formula; symmetry; case; theory; remark; result
As2BaCoMn; I-4m2; -; r2SCAN meta-GGA; -; "average net Bader charge per Ba atom 1.36 e; average net Bader charge per Mn atom 0.80 e; average net Bader charge per Co atom 0.30 e; average net Bader charge per As atom -1.22 e"
F6I2Tl3U; C2/m; -; r2SCAN+U; -; μ_U 0.88 Bohr magnetons
cubic zirconia(111)/cubic sodium selenide (111) junction; -; -; r2SCAN+rVV10 with HSE06 band edges; -; "ΔEv (film relative to the substrate) -3.00 eV; ΔEc (film relative to the substrate) -0.948 eV"
Al4Co3Rh; P4/mmm; +0.75% axial strain in the [001] direction; r2SCAN meta-GGA; -; average strain perpendicular to the loading direction -0.201 %
MoO6TiV2; R3; -; r2SCAN+U and HSE06; signs depend on the cell's orientation; "e11 0.47 C m⁻²; e14 0.89 C m⁻²; e15 -1.55 C m⁻²; e22 -0.59 C m⁻²; e31 0.10 C m⁻²; e33 -0.05 C m⁻²"
Ni4Sb4Ti3; I-42m; -; r2SCAN meta-GGA; -; "lattice vibrational free energy at 50 K 36 meV atom⁻¹; lattice vibrational free energy at 100 K 34 meV atom⁻¹; lattice vibrational free energy at 200 K 18 meV atom⁻¹; lattice vibrational free energy at 298 K -7 meV atom⁻¹; lattice vibrational free energy at 600 K -127 meV atom⁻¹; lattice vibrational free energy at 1000 K -346 meV atom⁻¹"
Sr3CaIr2O9; P21/c; -; r2SCAN meta-GGA; -; "C11 217 GPa; C12 113 GPa; C13 110 GPa; C22 213 GPa; C23 101 GPa; C33 238 GPa"
F6VZr; Fm-3m; -; HSE06 hybrid DFT; -; theoretical Eg (direct) 3.30 eV
Au6Ba2MgSi; R-3m; -; SevenNet-0 (machine-learned potential); -; "G_Hill 15.93 GPa; E_VRH 44.14 GPa; elastic stiffness coefficient c11 92.18 GPa; elastic stiffness coefficient c12 54.05 GPa; elastic stiffness coefficient c13 51.89 GPa; elastic stiffness coefficient c33 80.04 GPa"
Hf3In3Rh2; P-62m; -; r2SCAN meta-GGA; -; density of states at the Fermi level with spin-orbit coupling 0.38 per eV per atom
Sc4Rh2CuZn; R-3m; neutral Sc vacancy (8-fold site), 32-atom cell, from the pure elements; r2SCAN+D3(BJ); -; E_form 2.55 eV
Fe5Ti6Zn; Immm; -; r2SCAN meta-GGA; -; "3d-projected local density of states at the Fermi level per eV per titanium atom 0.46; 3d-projected local density of states at the Fermi level per eV per iron atom 0.60; 3d-projected local density of states at the Fermi level per eV per zinc atom 0.024"
BaGaPdPt; R3m; -; r2SCAN meta-GGA; -; "intraband plasma frequency 4.43 eV; Fermi-surface rms average of vF 6.43 ×10⁵ m/s; ρ0λ product 17.4 ×10⁻¹⁶ Ω m²; minimum plasma energy ħω_p 2.22 eV; largest principal value of ωp 5.20 eV; best-axis ρλ 13.2 ×10⁻¹⁶ Ω m²"
MgCrB4; Pbam; -; r2SCAN meta-GGA; -; bulk modulus 179 GPa
BNi2RhSc; P4/mmm; -; r2SCAN meta-GGA; -; "B 2p PDOS per atom integrated over occupied states 2.8; occupied B 2p band center relative to the Fermi level -4.95 eV"
Sr5N2S2; C2/m; (010) surface, 9.7 Å film; TASK; -; surface electron affinity 0.35 eV